## Mo$_2$Ti [#194]
r2SCAN meta-GGA results
unit cell volume: 201.4 Å³
number of atoms in the cell: 12

## Ni3CuAl3 [R3m]
DFT (PBEsol) results
volume of the conventional unit cell (hexagonal axes): 260.6 Å³
number of atoms in the cell: 21
volume per atom: 12.41 Å³

## Al$_4$Cu$_2$PtIr [#156]
r²SCAN+SOC results
unit cell volume (Z = 1): 116.2 Å³

## LiAlF$_4$ (lithium aluminum tetrafluoride) [#14]
r2SCAN meta-GGA results
unit-cell volume: 116.0 Å³
number of formula units Z: 2

## AlCoW [#151]
DFT (PBEsol) results
cell volume: 119.4 Å³
number of atoms in the cell: 9

## D022 niobium trialuminide [#139]
WC results
unit cell volume (8 atoms): 125.8 Å³

## CuIr$_2$Ge [#225]
r2SCAN meta-GGA results
cell volume V (Z = 4): 213.3 Å³
volume per atom: 13.33 Å³

## Ta$_5$Sb [#65]
DFT-LDA results
cell volume: 211.3 Å³
number of atoms in the cell: 12

## CoPtNi2Si4 [Pm]
PET-OMat-S (machine-learned potential) results
cell volume: 205.9 Å³
number of formula units Z: 2

## Bi$_2$Sr$_3$BaS [#107]
HSE06 hybrid DFT results
cell volume V: 546.6 Å³
number of formula units Z: 2

## In$_4$Co [#221]
rev-vdW-DF2 results
unit-cell volume (5 atoms): 122.8 Å³

## FeTlF$_6$ [#148]
r2SCAN meta-GGA results
unit cell volume (hexagonal axes): 329.7 Å³
number of atoms in the cell: 24

## Si$_2$GeN$_4$ [#11]
PET-OMat-S (machine-learned potential) results
volume of the conventional unit cell: 158.0 Å³
number of formula units Z: 2

## AlAu [#62]
r2SCAN meta-GGA results
conventional cell volume (8 atoms): 137.8 Å³
volume per atom: 17.22 Å³

## body-centered cubic niobium metal
TPSS results
volume of the conventional unit cell (2 atoms): 35.74 Å³

## RbKIn2PbSn [Imm2]
r2SCAN meta-GGA results
volume of the unit cell (24 atoms): 851.5 Å³